First-principles data

[PBEsol] rhombohedral Cu3 Si2 in R-3m: electronic DOS in a window of about ±0.2 eV centered on the Fermi energy = 0.268 states/eV per atom
[HISS] cubic Cu1 Ga1 Ge1 in F-43m: electronic DOS in a window of about ±0.2 eV centered on the Fermi energy = 0.259 states/eV per atom, ⟨v_F⟩ = 13.40 10⁵ m/s